Calculated properties

Compound; Space group; Theory; Result
monoclinic CrF6In; #12; r2SCAN+U+rVV10; "theoretical monolayer energy gap 3.61 eV; theoretical single-layer minimum direct Eg (same spin channel) 3.61 eV"
Ba5In2Sb; I4/mcm; DFT-r2SCAN; magnetization M 0.27 μ_B/atom